Calculated properties

Compound, Symmetry, Method, Crystal density [g cm⁻³], E_coh [eV per atom]
TiWN2, #76, DFT-r2SCAN, 11.03, 6.75